[r2SCAN meta-GGA] TiTcB2 (space group Pnma): conventional cell volume = 169.0 Å³, number of atoms in the cell = 16, volume per atom = 10.56 Å³